compound  symmetry  method  largest shear thickness coupling k2 [%]  largest clamped film e31f [C/m²]  largest harvesting figure [GPa]
orthorhombic Ag3TaSe2S2  No. 35  r2SCAN+rVV10 and r2SCAN  0.8  0.07  0.12
cubic Cd4TeSe3  No. 215  r2SCAN+rVV10 and r2SCAN  1.7  0.20  0.4
orthorhombic LiH2AsO4 (lithium dihydrogen arsenate)  No. 33  DFT (r2SCAN)  6.2  0.24  1.2
tetragonal InAlN2  No. 122  DFT (r2SCAN)  3.1  0.63  4.2
trigonal GeSi3O8  No. 154  DFT (r2SCAN)  2.9  0.26  1.5
rhombohedral ZnIn2S4 (zinc thioindate)  No. 160  r2SCAN+rVV10 and r2SCAN  5.4  0.20  0.39
Ba2MgHfS5  Cmc21  r2SCAN+rVV10 and r2SCAN  1.5  0.38  1.2
hexagonal LaInO3 (lanthanum indium oxide)  No. 185  DFT (r2SCAN)  0.3  0.23  0.4
rhombohedral GeTa3(PO4)6  No. 146  PBEsol+U  0.8  0.15  0.27
hexagonal RbSr(CO3)F  No. 187  DFT (r2SCAN)  0.2  0.08  0.1
monoclinic Nb3O7F  No. 8  DFT (r2SCAN)  3.1  0.72  3.4
MgMn4O8  Pc  r2SCAN+U and HSE06  0.5  0.30  1.0
triclinic NbP2S6  No. 1  r2SCAN+rVV10 and HSE06  3.2  0.47  1.5
triclinic InSe3  No. 1  r2SCAN+rVV10 and r2SCAN  6.7  0.36  1.4
cubic yttrium oxide fluoride  No. 216  DFT (r2SCAN)  9.4  1.17  11.1
BaYCuFeO5  P4mm  PBEsol+U  7.5  0.79  2.8
BaNiFeF7  Cc  r2SCAN+U and HSE06  0.6  0.20  0.5
trigonal BaInAlF6  No. 156  DFT (r2SCAN)  17.7  1.60  12.0
chalcopyrite copper aluminum selenide  -  DFT (r2SCAN)  0.1  0.06  0
rhombohedral ZnInAsTe  No. 160  r2SCAN+rVV10 and r2SCAN  0.1  0.07  0
orthorhombic Mg2AlTaN4  No. 31  DFT (r2SCAN)  15.3  1.48  20.1
orthorhombic MgZnS2  No. 33  DFT (r2SCAN)  3.4  0.38  2.1
ScNbNi2Sn2  R3m  DFT (r2SCAN)  0.8  0.47  0.9
cubic ZrPtGe  No. 216  DFT (r2SCAN)  1.3  0.46  1.2
monoclinic SrCaLaSbO6  No. 7  DFT (r2SCAN)  0.8  0.37  0.89
trigonal BaSi4O9  No. 150  DFT (r2SCAN)  0.0  0.03  0
triclinic In4Sn3O12  No. 1  DFT (r2SCAN)  1.2  0.48  1.4
half-Heusler HfCoBi  -  DFT (r2SCAN)  2.9  0.84  3.0
MnHf(SO4)3  R3c  r2SCAN+U and HSE06  0.5  0.15  0.39
wurtz-kesterite Li2ZnSnSe4  -  DFT (r2SCAN)  1.1  0.17  0.4
hexagonal CdSe (cadmium(II) selenide)  No. 186  r2SCAN+rVV10 and r2SCAN  2.4  0.29  1.0
α-zinc borate phosphate  -  DFT (r2SCAN)  15.0  1.15  15.1